We ran r2SCAN+U on CsFeS$_2$O$_8$ (P-3, No. 147) (at 300 K) and found that its frequency below which heat is carried (90%) is 262 cm-1.

When C$_{18}$H$_{36}$La$_2$O$_{18}$S$_6$ (P-1, No. 2) is calculated with HSE06, the calculated least direct gap is 5.14 eV and the calculated band gap with spin-orbit coupling is 5.14 eV.

When C$_{16}$H$_{20}$Cl$_2$NiO$_{10}$ (P-1, No. 2) is calculated with r2SCAN+rVV10, the site moments (Ni) is 1.69 μB.

When a vacant Se site (Va$_{\mathrm{Se}}$) in fischesserite (AuAg$_3$Se$_2$) (in the growth that favours it most) is calculated with r2SCAN with HSE06 band edges (remark: further charges may be stable), the formation energy with Fermi level at valence band top (charge 0) is 1.23 eV.

When amorphous Ti–Nb–Al–La–O (19.5 at.% Ti, 6.4 at.% Nb, 4.7 at.% Al, 3 at.% La and 66.4 at.% O) is calculated with r2SCAN+rVV10 (remark: a learned potential made the glass), the Cahill-Pohl minimum thermal conductivity at 300 K is 1.1 W/(m K), the Cahill-Pohl minimum thermal conductivity at high temperature is 1.3 W/(m K), the longitudinal speed of sound is 6.16 km/s and the transverse speed of sound is 3.22 km/s.

We ran r2SCAN on AlLiCs$_2$H$_6$ (P-3m1, No. 164) and found that its field gradient Vzz (Cs) is 4.13 ×10²¹ V/m², its field gradient's asymmetry (Cs) is 0.00, its quadrupole coupling size (Cs) is 0.343 MHz, its highest NQR line (Cs) is 0.073 MHz, its field gradient Vzz (Li) is 0.00 ×10²¹ V/m² and its field gradient Vzz (Al) is -0.72 ×10²¹ V/m².

We ran r2SCAN on the N–W complex (N$_{\mathrm{O}}$–W$_{\mathrm{In}}$) in InGaZnO$_4$ (IGZO) (P2/m, No. 10) (an ordered alloy) (remark: N_O–W_In(+5) is lower with its parts further apart; the host may rearrange around N_O–W_In(+5); N_O–W_In(+5) may not be converged) and found that its metastable transition level above valence band (+6/+5) is -1.11 eV and its metastable transition level above valence band (+5/+4) is -0.40 eV.

When Cs4CuGe2O7 (P-1) is calculated with r2SCAN+U, the net magnetic moment is 0.00 μB per atom.

We ran r2SCAN+U on CrGaAg$_2$F$_8$ (Cmmm, No. 65) and found that its electrons per atom (filled shells, Ag 4d) is 9.9, its band centre from the valence band top (filled shells, Ag 4d) is -0.93 eV, its electrons per atom (filled shells, Ga 4s) is 0.4, its band centre from the valence band top (filled shells, Ga 4s) is -7.75 eV, its electrons per atom (filled shells, Ga 4p) is 0.5 and its band centre from the valence band top (filled shells, Ga 4p) is -5.82 eV.

We ran r2SCAN+rVV10 on SbBO$_3$ (P-1, No. 2) and found that its bulk modulus is 31 GPa.

When Pu$_3$O$_8$ (Cmc2$_1$, No. 36) is calculated with r2SCAN+U, the energy above hull is 186 meV/atom and the density is 8.47 g/cm³.

We ran r2SCAN+rVV10 on geminite (CuHAsO$_4$·H$_2$O) and found that its hole mass (at 10° from [110]) is 37 m_e.

We ran r2SCAN+U on Ti$_4$Cr$_2$Ba$_2$O$_{13}$ (C2/m, No. 12) and found that its elastic constant (C46) is 9.1 GPa.

When Nb$_3$TaNa$_4$N$_8$ (R-3m, No. 166) is calculated with r2SCAN shifted to the HSE06 gap, the refractive index at long wavelengths is 2.90, the electronic permittivity is 8.38, the refractive index at 589 nm is 3.42, the birefringence at long wavelengths is 0.723, the birefringence at 589 nm is 1.167 and the onset of direct absorption at 1 per μm is 2.14 eV.

We ran r2SCAN+rVV10 on Tl2BiSbTe4 (R-3m) and found that its shear modulus is 21 GPa and its Young's modulus is 53 GPa.

We ran r2SCAN on Zn$_3$Rh$_4$W (P4/mmm, No. 123) and found that its shear modulus is 77.7 GPa, its Young's modulus is 209 GPa, its Poisson ratio is 0.34, its density is 12 g/cm³, its hydrostatic bulk modulus is 222 GPa and its universal anisotropy index is 1.1.

We ran r2SCAN+U on WNaF$_6$ (C2/m, No. 12) and found that its electrons per atom (filled shells, W 5d) is 2.9, its band centre from the valence band top (filled shells, W 5d) is -5.86 eV, its electrons per atom (filled shells, F 2p) is 5.5 and its band centre from the valence band top (filled shells, F 2p) is -5.10 eV.

When Ti5N6 (Cmc21) is calculated with r2SCAN, the density is 4.76 g/cm³, the energy above competing phases is 113 meV/atom, the cohesive energy is 6.44 eV/atom and the states at Fermi level is 0.33 per eV per atom.

We ran r2SCAN+U on Ti$_3$O$_5$ (trititanium pentoxide) (P2/c, No. 13) and found that its formation energy is -3.22 eV per atom. When Ti3O5 (C2/m) is measured, the formation enthalpy is -2459.4 kJ/mol (298 K).

We ran r2SCAN and r2SCAN+rVV10 on Al$_2$Ag$_2$TeSe$_3$ (C2, No. 5) (remark: signs depend on the cell's orientation) and found that its Pockels coefficient (r32) is 2.44 pm/V, its Pockels coefficient (r43) is 2.28 pm/V, its Pockels coefficient (r52) is 1.66 pm/V, its Pockels coefficient (r63) is 1.59 pm/V, its Pockels coefficient (r12) is -1.43 pm/V and its Pockels coefficient (r41) is 1.42 pm/V.

When alpha-chromia (on the r2SCAN+U structure) is calculated with PBE0, the calculated band gap is 5.32 eV. Experiment gives Cr2O3 (R-3c) a band gap of 3.5 eV (eskolaite).

When hole transport in CsGeTaS$_5$ (P-1, No. 2) is calculated with r2SCAN + spin-orbit coupling (remark: The undoped crystal's own electrons and holes change the coefficient by 10 μV/K or more up to 10¹⁸ per cm³ at 900 K, and the second set's often at heavier doping and lower temperature too. Those values hang on the gap, and on giving electrons and holes the same relaxation time. r2SCAN usually makes a gap too narrow. HSE06 gives these bands a gap of 1.70 eV), the Seebeck coefficient at 600 K (doping 1e+18 per cm³) is 739 μV/K, the Seebeck coefficient at 600 K (doping 1e+19 per cm³) is 541 μV/K, the Seebeck coefficient at 600 K (doping 1e+20 per cm³) is 344 μV/K and the Seebeck coefficient at 600 K (doping 1e+21 per cm³) is 159 μV/K.

We ran r2SCAN on W$_4$NbTa$_4$ (I4/mmm, No. 139) and found that its calculated band gap with spin-orbit coupling is 0.00 eV.

We ran r2SCAN+rVV10 shifted to the HSE06 gap on Al$_2$TeSe$_4$ (I4/m, No. 87) and found that its refractive index at long wavelengths is 2.86, its electronic permittivity is 8.18, its refractive index at 589 nm is 3.24, its birefringence at long wavelengths is 0.682, its birefringence at 589 nm is 1.043 and its onset of direct absorption at 1 per μm is 2.58 eV.

We ran r2SCAN+rVV10 on V5Cr (P4/mmm) and found that its volume is 12.8 Å³ per atom.

We ran r2SCAN on Cr3GaC2 (P63/mmc) and found that its density is 6.35 g/cm³, its energy above competing phases is 8 meV/atom, its cohesive energy is 4.82 eV/atom and its states at Fermi level is 0.51 per eV per atom.

We ran r2SCAN on Pd5Cu2Ag (I4/mmm) and found that its field gradient Vzz (Cu) is 0.58 ×10²¹ V/m², its field gradient's asymmetry (Cu) is 0.96, its quadrupole coupling size (Cu) is 3.08 MHz, its highest NQR line (Cu) is 1.76 MHz, its field gradient Vzz (Ag) is -2.64 ×10²¹ V/m² and its field gradient's asymmetry (Ag) is 0.00.

When Aurivillius-phase strontium bismuth niobate (Cmc2$_1$, No. 36) is calculated with r2SCAN, the refractive indices for light polarised (along a) is 2.326, the refractive indices for light polarised (along b) is 2.347 and the refractive indices for light polarised (along c) is 2.321.

When interstitial Ag in amorphous ZrSiO4 (mean over sites) is calculated with HSE06 (remark: this method missed its lab check; a learned potential made the glass), the vertical level above valence band (charge +2 to +1) is 1.84 eV, the vertical level below conduction band (charge +2 to +1) is 3.71 eV, the vertical level above valence band (charge 0 to +1) is 2.96 eV and the vertical level below conduction band (charge 0 to +1) is 2.65 eV.

When PuNp$_3$Rb$_4$Se$_8$ (R-3m, No. 166) is calculated with r2SCAN+rVV10, the electron density of states mass is 6.3 m_e, the effective density of conduction states at 300 K is 4e+20 per cm³, the distance to the next conduction band of its spin is 0.00 eV, the distance to the conduction bottom of the other spin is 0.81 eV, the hole mass is 0.91 m_e and the hole density of states mass is 1.2 m_e.

We ran AM05 on MgVPO6 (Cm) and found that its calculated band gap is 2.25 eV.

When Br at the Se position (Br$_{\mathrm{Se}}$) in Rb$_2$Se$_2$ (P-62m, No. 189) (site 4h at 1/3 2/3 0.2, in the growth that favours it most) is calculated with r2SCAN+rVV10 with HSE06 band edges (remark: further charges may be stable), the formation energy with Fermi level at valence band top (charge +1) is 0.54 eV, the formation energy with Fermi level at valence band top (charge 0) is 0.51 eV and the formation energy with Fermi level at valence band top (charge -1) is 1.57 eV.